Simulation summary

DFT-r2SCAN predicts that Mg6IrZn5 in P2/m has an electrons per atom (filled shells, Ir 5d) of 8.7, a band centre from the Fermi level (filled shells, Ir 5d) of -2.37 eV, an electrons per atom (filled shells, Zn 3d) of 10 and a band centre from the Fermi level (filled shells, Zn 3d) of -7.64 eV. DFT-r2SCAN gives TiCoSn in Pnma an electrons per atom (filled shells, Sn 5p) of 3.2 and a band centre from the Fermi level (filled shells, Sn 5p) of -3.41 eV.